Calculated properties

[PET-MAD-S 1.6 (machine-learned potential)] tetragonal Cu₂Ga (I4/mmm): volume of the conventional unit cell = 75.29 Å³, number of atoms in the cell = 6
[AM05] trigonal NbTaN₂ (P3̄m1): volume of the conventional unit cell = 42.71 Å³, number of formula units Z = 1
[DFT (r2SCAN)] tetragonal Sn₄AlNi₁₅ (P4/mmm): volume of the conventional unit cell (Z = 1) = 244.8 Å³, volume per atom = 12.24 Å³
[optB88-vdW] hexagonal Sc₃Y (P6₃/mmc): volume of the conventional unit cell (8 atoms) = 206.6 Å³